Calculated properties

Formula & Space group & Method & Vibrational free energy F$_{vib}$ at T = 50 K [meV per atom] & Vibrational free energy F$_{vib}$ at T = 100 K [meV per atom] & Vibrational free energy F$_{vib}$ at T = 200 K [meV per atom] & Vibrational free energy F$_{vib}$ at T = 298 K [meV per atom] & Vibrational free energy F$_{vib}$ at T = 600 K [meV per atom] & Vibrational free energy F$_{vib}$ at T = 1000 K [meV per atom] \\
\hline
SrTb$_2$S$_4$ & Pnma, no. 62 & DFT (r2SCAN) & 32 & 28 & 9 & -21 & -155 & -391 \\
rubidium cobalt trichloride & P6$_3$/mmc, no. 194 & r2SCAN+U+rVV10 & 25 & 20 & -4 & -39 & -190 & -450 \\
CuGaGeS4 & I-4 & DFT (r2SCAN) & 42 & 39 & 23 & -1 & -118 & -332 \\
SnF4 & I4/mmm & r2SCAN+rVV10 & 54 & 52 & 39 & 17 & -87 & -282 \\
Ba4OF6 & P42/nmc & DFT (r2SCAN) & 33 & 29 & 11 & -18 & -150 & -383 \\
SrMnF$_5$ & C2/c, no. 15 & r2SCAN+U & 47 & 44 & 29 & 5 & -108 & -316 \\
Cs$_2$BiWO$_4$(PO$_4$) & Ibca, no. 73 & DFT (r2SCAN) & 65 & 61 & 44 & 19 & -93 & -296 \\
Ti3SiC2 & P63/mmc & DFT (r2SCAN) & 73 & 72 & 65 & 52 & -23 & -177 \\
CuSi$_2$P$_3$ & Imm2, no. 44 & DFT (r2SCAN) & 56 & 55 & 45 & 26 & -68 & -249 \\
rubidium 2-thiobarbiturate & C2/m, no. 12 & DFT (r2SCAN) & 164 & 162 & 153 & 139 & 74 & -54 \\
Mg$_3$WN$_4$ & Pmn2$_1$, no. 31 & DFT (r2SCAN) & 79 & 78 & 71 & 59 & -14 & -165 \\
K3VBr6 & R-3c & r2SCAN+U+rVV10 & 19 & 12 & -17 & -57 & -226 & -509 \\